First-principles data

[DFT-r2SCAN] (001)-oriented Nb3Ru4Zn surface in P4/mmm: surface energy = 2.45 J m⁻²
[BEEF-vdW] ordered GaP0.5Sb0.5 in R3m, biaxially strained by +2.4% in the (0001) plane: mean atomic volume = 26.6 Å³/atom
[vdW-DF-cx] BaSbS3 in P21/c: mean atomic volume = 26.3 Å³/atom
[BEEF-vdW] TiCu3 in Pm-3m: magnetic moment per atom = 0.37 μ_B/atom
[DFT-HSE06] (001)-oriented Ru5AuGa6 surface in Immm, 6.4 Å thin film (remark: doubtful): density of states within about 0.2 eV of the Fermi energy = 0.454 states/eV per atom
[r2SCAN+rVV10] SrSnBi2 in I-42d: magnetic moment per atom = 0.00 μ_B/atom
[DFT-r2SCAN] Pd2Pt6B in Fm-3m: ε2^inter(3 eV) = 9.4, ε2^inter(5 eV) = 5.8
[r2SCAN+rVV10] Hf0.71Ti0.14Al0.09Zr0.06O1.955 glass (remark: a learned potential made the glass; this method failed its lab check; its conductivities tend to be low): Allen–Feldman thermal conductivity κAF at T = 600 K = 1.03 W m⁻¹ K⁻¹